Computed values

r²SCAN, static, by perturbation theory run on Zn₂HfSe₄ (space group I4̄, no. 82) finished: max. static d_eff (all polarizations parallel) = 42.90 pm/V, powder average of the second-order non-linear coefficient d at zero frequency = 31.40 pm/V